First-principles data

r2SCAN meta-GGA predicts that a dilute Sr solute in Rh2Al5 (P63/mmc) (remark: it replaces Al) has a heat of solution at saturation of 2.26 eV and a change of volume of 17.3 Å³ per solute atom.
r2SCAN meta-GGA predicts that copper dissolved at low concentration in Ag2InMg (#225) (remark: it replaces Ag) has a heat of solution at saturation of 0.21 eV and a change of volume of -5.9 Å³ per solute atom.
r2SCAN meta-GGA gives a dilute Sc solute on W's site in W2N (P63/mmc) a heat of solution at saturation of 2.46 eV, a change of volume of 2.8 Å³ per solute atom and a strongest binding with a neighbouring vacancy of 0.22 eV.
r2SCAN+rVV10 gives a dilute W solute in SrCuBi (P63/mmc) (remark: it replaces Cu) a heat of solution at saturation of 4.21 eV, a change of volume of 13.8 Å³ per solute atom and a solute moment of 2.5 μB.
r2SCAN meta-GGA gives phosphorus dissolved at low concentration in A15 GeV3 (remark: it replaces Ge) a heat of solution at saturation of 0.09 eV and a change of volume of -4.4 Å³ per solute atom.
r2SCAN meta-GGA gives silver dissolved at low concentration in Ba2Mn3O2Sb2 (#139) (remark: it replaces Mn) a heat of solution at saturation of 0.03 eV and a change of volume of -2.6 Å³ per solute atom.
r2SCAN meta-GGA predicts that manganese dissolved at low concentration in Ag8Ca3 (#229) (remark: it replaces Ag) has a heat of solution at saturation of 0.37 eV, a change of volume of -2.6 Å³ per solute atom and a solute moment of 4.2 μB.
r2SCAN meta-GGA gives a dilute Ni solute in Ti7NbN8 (Fm-3m) (remark: it replaces Nb) a heat of solution at saturation of 0.88 eV, a change of volume of -3.4 Å³ per solute atom and a solute moment of 1.4 μB.
r2SCAN meta-GGA gives a dilute Al solute in stannite Cu2HgSnSe4 (I-42m) (remark: it replaces Sn) a heat of solution at saturation of 0.16 eV and a change of volume of -14.0 Å³ per solute atom.
r2SCAN meta-GGA predicts that copper dissolved at low concentration in Li15Pd4 (#220) (remark: it replaces Li) has a heat of solution at saturation of 0.17 eV and a change of volume of -9.7 Å³ per solute atom.
r2SCAN meta-GGA gives a dilute Ni solute in Sc2Te (Pnma) (remark: it replaces Te) a heat of solution at saturation of 0.13 eV and a change of volume of -6.9 Å³ per solute atom.
r2SCAN meta-GGA predicts that the dilute point defect Hf_Ta in α-CTa2 has a heat of solution at saturation of 0.09 eV and a change of volume of 2.9 Å³ per solute atom.
r2SCAN meta-GGA predicts that phosphorus dissolved at low concentration in CGdRu2Si (#63) (remark: it replaces Si) has a heat of solution at saturation of -0.11 eV and a change of volume of -2.0 Å³ per solute atom.